Pt-Cu compound Pt7Cu2 (space group P-31m) by r2SCAN meta-GGA -> copper electric field gradient (V_zz) -0.12 ×10²¹ V/m², quadrupole asymmetry parameter for copper 0.00, Cu quadrupolar coupling constant C_Q (absolute value) 0.664 MHz, highest nuclear quadrupole resonance frequency of copper 0.332 MHz
Mg-Zr-Ir compound MgZrIr2 (space group P4/mmm) by r2SCAN meta-GGA -> magnesium electric field gradient (V_zz) -0.05 ×10²¹ V/m², quadrupole asymmetry parameter for magnesium 0.00, Mg quadrupolar coupling constant C_Q (absolute value) 0.262 MHz, highest nuclear quadrupole resonance frequency of magnesium 0.079 MHz, zirconium electric field gradient (V_zz) 2.23 ×10²¹ V/m², quadrupole asymmetry parameter for zirconium 0.00
C13H17BCl2N2 (space group Cc) by r2SCAN+rVV10 -> boron electric field gradient (V_zz) -2.08 ×10²¹ V/m², quadrupole asymmetry parameter for boron 0.58, B quadrupolar coupling constant C_Q (absolute value) 2.04 MHz, highest nuclear quadrupole resonance frequency of boron 1.08 MHz
rubidium barium uranium selenide (RbBaUSe4) (space group I4mm) by r2SCAN+rVV10 -> rubidium electric field gradient (V_zz) -0.95 ×10²¹ V/m², quadrupole asymmetry parameter for rubidium 0.00, Rb quadrupolar coupling constant C_Q (absolute value) 3.06 MHz, highest nuclear quadrupole resonance frequency of rubidium 1.53 MHz, barium electric field gradient (V_zz) -4.93 ×10²¹ V/m², quadrupole asymmetry parameter for barium 0.00
BiC2Hf4In (space group P-6m2) by r2SCAN meta-GGA -> indium electric field gradient (V_zz) -28.5 ×10²¹ V/m², quadrupole asymmetry parameter for indium 0.00, In quadrupolar coupling constant C_Q (absolute value) 531 MHz, highest nuclear quadrupole resonance frequency of indium 88.5 MHz, carbon electric field gradient (V_zz) 0.14 ×10²¹ V/m², quadrupole asymmetry parameter for carbon 0.00
Sc-Co-Ni compound Sc4CoNi3 (space group P4/mmm) by r2SCAN meta-GGA -> cobalt electric field gradient (V_zz) 1.79 ×10²¹ V/m², quadrupole asymmetry parameter for cobalt 0.00, Co quadrupolar coupling constant C_Q (absolute value) 18.2 MHz, highest nuclear quadrupole resonance frequency of cobalt 3.90 MHz
Y-Ni-Ag compound Y2NiAg (space group P4/mmm) by r2SCAN meta-GGA -> silver electric field gradient (V_zz) -1.31 ×10²¹ V/m², quadrupole asymmetry parameter for silver 0.00
Br3FRb4 (space group P2/c) by r2SCAN+rVV10 -> fluorine electric field gradient (V_zz) -0.31 ×10²¹ V/m², quadrupole asymmetry parameter for fluorine 0.12
Y-Zr-Zn compound YZrZn (space group Cmcm) by r2SCAN meta-GGA -> zinc electric field gradient (V_zz) -0.88 ×10²¹ V/m², quadrupole asymmetry parameter for zinc 0.43, Zn quadrupolar coupling constant C_Q (absolute value) 2.59 MHz, highest nuclear quadrupole resonance frequency of zinc 0.751 MHz
trifluoroiodomethane (CIF3) (space group Cmce) by r2SCAN+rVV10 -> carbon electric field gradient (V_zz) -2.09 ×10²¹ V/m², quadrupole asymmetry parameter for carbon 0.01, iodine electric field gradient (V_zz) 120 ×10²¹ V/m², quadrupole asymmetry parameter for iodine 0.06, I quadrupolar coupling constant C_Q (absolute value) 1993 MHz, highest nuclear quadrupole resonance frequency of iodine 598 MHz
Ti4NbBi4 (space group I4/m) by r2SCAN meta-GGA -> titanium electric field gradient (V_zz) -1.24 ×10²¹ V/m², quadrupole asymmetry parameter for titanium 0.80, Ti quadrupolar coupling constant C_Q (absolute value) 7.42 MHz, highest nuclear quadrupole resonance frequency of titanium 1.48 MHz, niobium electric field gradient (V_zz) -4.77 ×10²¹ V/m², quadrupole asymmetry parameter for niobium 0.00
Gd2GeAt2 (space group P-3m1) by r2SCAN+rVV10 -> gadolinium electric field gradient (V_zz) 0.00 ×10²¹ V/m², germanium electric field gradient (V_zz) 0.34 ×10²¹ V/m², quadrupole asymmetry parameter for germanium 0.00, Ge quadrupolar coupling constant C_Q (absolute value) 1.61 MHz, highest nuclear quadrupole resonance frequency of germanium 0.268 MHz, astatine electric field gradient (V_zz) 9.50 ×10²¹ V/m²
Hf-Nb-Zn compound HfNb3Zn8 (space group P3m1) by r2SCAN meta-GGA -> hafnium electric field gradient (V_zz) -2.11 ×10²¹ V/m², quadrupole asymmetry parameter for hafnium 0.00, Hf quadrupolar coupling constant C_Q (absolute value) 172 MHz, highest nuclear quadrupole resonance frequency of hafnium 36.9 MHz
Hf-Ti-Mo-Al compound HfTiMoAl (space group P4mm) by r2SCAN meta-GGA -> hafnium electric field gradient (V_zz) 2.09 ×10²¹ V/m², quadrupole asymmetry parameter for hafnium 0.00, Hf quadrupolar coupling constant C_Q (absolute value) 170 MHz, highest nuclear quadrupole resonance frequency of hafnium 36.5 MHz, titanium electric field gradient (V_zz) 0.69 ×10²¹ V/m², quadrupole asymmetry parameter for titanium 0.00
In-Ga-Sn compound InGa4Sn2 (space group C2/c) by r2SCAN meta-GGA -> indium electric field gradient (V_zz) -20.5 ×10²¹ V/m², quadrupole asymmetry parameter for indium 0.35, In quadrupolar coupling constant C_Q (absolute value) 383 MHz, highest nuclear quadrupole resonance frequency of indium 63.2 MHz, tin electric field gradient (V_zz) 14.0 ×10²¹ V/m², quadrupole asymmetry parameter for tin 0.81
lithium osmium bromide (Li2OsBr6) (space group P-31m) by r2SCAN+rVV10 -> lithium electric field gradient (V_zz) 0.00 ×10²¹ V/m², bromine electric field gradient (V_zz) 35.3 ×10²¹ V/m², Br quadrupolar coupling constant C_Q (absolute value) 263 MHz, highest nuclear quadrupole resonance frequency of bromine 132 MHz